Task: estimate the r2SCAN meta-GGA result for Al4Fe8Y in I4/mmm.
Answer: ρλ figure of merit along the worst transport axis 16.7 ×10⁻¹⁶ Ω m² and current spin polarisation P 55 %

Q: What does r2SCAN meta-GGA give for InPt2Ba2 in Immm?
A: The ρλ figure of merit along the worst transport axis is 49.4 ×10⁻¹⁶ Ω m² and the current spin polarisation P is -13 %.

Task: estimate the r2SCAN meta-GGA result for GaPd12Hf3 in P4/mmm.
Answer: ρλ figure of merit along the worst transport axis 101 ×10⁻¹⁶ Ω m²

Q: What does r2SCAN meta-GGA give for GaV2C in R3m?
A: The ρλ figure of merit along the worst transport axis is 34.9 ×10⁻¹⁶ Ω m².

Task: estimate the r2SCAN meta-GGA result for Zn9Ni4Zr11 in Cmmm.
Answer: ρλ figure of merit along the worst transport axis 57.0 ×10⁻¹⁶ Ω m² and current spin polarisation P 8 %

Q: What does r2SCAN meta-GGA give for Pd4Mg4Si3 in C2/c?
A: The ρλ figure of merit along the worst transport axis is 34.6 ×10⁻¹⁶ Ω m².

Task: estimate the r2SCAN meta-GGA result for Au2AgCa5 in I4/mcm.
Answer: ρλ figure of merit along the worst transport axis 26.3 ×10⁻¹⁶ Ω m²

Q: What does r2SCAN meta-GGA give for InTi2ScN in P4/mmm?
A: The ρλ figure of merit along the worst transport axis is 23.5 ×10⁻¹⁶ Ω m².

Task: estimate the r2SCAN meta-GGA result for Pd2AgAu5 in Pbam.
Answer: ρλ figure of merit along the worst transport axis 12.6 ×10⁻¹⁶ Ω m²

Task: estimate the r2SCAN meta-GGA result for RuMnSrP2 in I-4m2.
Answer: ρλ figure of merit along the worst transport axis 91.6 ×10⁻¹⁶ Ω m²

Task: estimate the r2SCAN meta-GGA result for BaSrMg10 in Pmmm.
Answer: ρλ figure of merit along the worst transport axis 19.9 ×10⁻¹⁶ Ω m²

Task: estimate the r2SCAN meta-GGA result for Al4RuLa in Pmma.
Answer: ρλ figure of merit along the worst transport axis 24.4 ×10⁻¹⁶ Ω m²

Task: estimate the r2SCAN meta-GGA result for Pd3BaP2 in C2/m.
Answer: ρλ figure of merit along the worst transport axis 43.5 ×10⁻¹⁶ Ω m²

Task: estimate the r2SCAN meta-GGA result for beta-Ir2CeSi2.
Answer: ρλ figure of merit along the worst transport axis 150 ×10⁻¹⁶ Ω m²

Q: What does r2SCAN meta-GGA give for Ru3Mn in Pmmn?
A: The ρλ figure of merit along the worst transport axis is 25.1 ×10⁻¹⁶ Ω m².

Q: What does r2SCAN meta-GGA give for Y4Ni2Zn5 in P2/m?
A: The ρλ figure of merit along the worst transport axis is 19.4 ×10⁻¹⁶ Ω m².

Q: What does r2SCAN meta-GGA give for Mg4ZnGa5 in P4/mmm?
A: The ρλ figure of merit along the worst transport axis is 10.3 ×10⁻¹⁶ Ω m².

Task: estimate the r2SCAN meta-GGA result for Zr4Ti in Ibam.
Answer: ρλ figure of merit along the worst transport axis 22.0 ×10⁻¹⁶ Ω m²

Q: What does r2SCAN meta-GGA give for Pd12Au6Sn in R-3?
A: The ρλ figure of merit along the worst transport axis is 20.7 ×10⁻¹⁶ Ω m².

Q: What does r²SCAN+rVV10 give for IrRhSr2Si2 in P-4m2?
A: The ρλ figure of merit along the worst transport axis is 24.5 ×10⁻¹⁶ Ω m².

Task: estimate the r2SCAN meta-GGA result for Pt2CeGe2 in P4/nmm.
Answer: ρλ figure of merit along the worst transport axis 34.8 ×10⁻¹⁶ Ω m²

Task: estimate the r2SCAN meta-GGA result for Ga3Pd4La2Sb in P-4m2.
Answer: ρλ figure of merit along the worst transport axis 51.7 ×10⁻¹⁶ Ω m²

Task: estimate the r2SCAN meta-GGA result for La3O2N in Fddd.
Answer: ρλ figure of merit along the worst transport axis 14.9 ×10⁻¹⁶ Ω m²

Q: What does r2SCAN meta-GGA give for ZnFe7 in I4/mmm?
A: The ρλ figure of merit along the worst transport axis is 12.2 ×10⁻¹⁶ Ω m² and the current spin polarisation P is 60 %.

Task: estimate the r2SCAN meta-GGA result for Zr4ZnO2 in Cmcm.
Answer: ρλ figure of merit along the worst transport axis 31.0 ×10⁻¹⁶ Ω m²

Q: What does r2SCAN meta-GGA give for Pt14PdSb in Cmmm?
A: The ρλ figure of merit along the worst transport axis is 7.66 ×10⁻¹⁶ Ω m².

Q: What does r2SCAN meta-GGA give for Ca3Mg2In in P4/mmm?
A: The ρλ figure of merit along the worst transport axis is 19.4 ×10⁻¹⁶ Ω m².

Q: What does r2SCAN meta-GGA give for GaPt2CaGe in P4/nmm?
A: The ρλ figure of merit along the worst transport axis is 26.5 ×10⁻¹⁶ Ω m².

Q: What does r2SCAN meta-GGA give for La2RhAuZn in P21/m?
A: The ρλ figure of merit along the worst transport axis is 34.2 ×10⁻¹⁶ Ω m².

Q: What does r²SCAN+rVV10 give for Bi5Y6Te in C2/m?
A: The ρλ figure of merit along the worst transport axis is 42.5 ×10⁻¹⁶ Ω m².

Q: What does r2SCAN meta-GGA give for InNb4C2S in P-6m2?
A: The ρλ figure of merit along the worst transport axis is 51.6 ×10⁻¹⁶ Ω m².

Q: What does r2SCAN meta-GGA give for ZnTi2B2 in Cmmm?
A: The ρλ figure of merit along the worst transport axis is 21.5 ×10⁻¹⁶ Ω m².